Calculated properties

Ba2PuRuO6 in No. 225 was studied in DFT-HSE06, where its theoretical Eg equals 0.95 eV.
KRbLaYTe4 in No. 10 (+0.8% biaxial strain in the (001) plane) was studied in DD-RSH-CAM, where its theoretical Eg equals 2.57 eV.
Ca2Co5Si4 in No. 69 was studied in DFT-r2SCAN, where its theoretical Eg equals 0.00 eV.
Within DFT-HSE06, AgPuTeSe in C2/m is found to have a theoretical Eg of 1.68 eV.
La2Ag3 in No. 43 was studied in DFT-r2SCAN, where its theoretical Eg equals 0.00 eV.
Within DFT-HSE06, Rb3LiTh2S6 in C2/m is found to have a theoretical Eg of 3.79 eV.
Within DFT-HSE06, Lu2Ge2O7 in No. 4 is found to have a theoretical Eg of 4.48 eV.
NaCuO in No. 139 was studied in DFT-HSE06, where its theoretical Eg equals 2.66 eV.
LaHfNi2Al4 in No. 38 was studied in DFT-r2SCAN, where its theoretical Eg equals 0.00 eV.
Ag3AuHg2O8 in No. 2 (+2% uniaxial strain along [100]) was studied in DFT-PBEsol, where its theoretical Eg equals 0.66 eV.
BaLaBr5 in No. 15 was studied in DFT-HSE06, where its theoretical Eg equals 4.43 eV.
ordered Hf0.5Zr0.5IrAs in No. 115 was studied in optB88-vdW, where its theoretical Eg equals 0.00 eV.
Ba2PtAuN in No. 123 was studied in DFT-HSE06, where its theoretical Eg equals 0.00 eV.
Within DFT-HSE06, RbAg4Br7 in Immm is found to have a theoretical Eg of 0.00 eV.
CsLa3F10 in No. 225 was studied in DFT-HSE06, where its theoretical Eg equals 8.89 eV.
Within DFT (LDA), hexagonal Cr2N is found to have a theoretical Eg of 0.00 eV. Experiment gives it a band gap of 0 eV (metallic, no gap).